When Ga2AlN3 [I-4m2] is calculated with PBEsol on HSE06 bands + spin-orbit coupling, the mobility of holes parallel to the basal plane at T = 300 K is 74.23 cm²/Vs, the hole mobility μ$_{h}$ along [001] at 300 K is 62.35 cm²/Vs, the average hole mobility in the strained plane at 300 K is 74.23 cm²/Vs and the μ$_{p}$ normal to the strained plane at 300 K is 62.35 cm²/Vs.
When AlBAs$_{2}$ [P$\bar{4}$m2, no. 115] is calculated with PBEsol on HSE06 bands + spin-orbit coupling, the mobility of holes parallel to the basal plane at T = 300 K is 874.4 cm²/Vs and the longitudinal hole mobility μ$_{h}$ (along the stress, T = 300 K) is 874.4 cm²/Vs.